AsCaCuLaP (space group Cm) was studied in DFT (PBEsol), where its avg. 1NN shell distance (Ca site) equals 2.962 Å.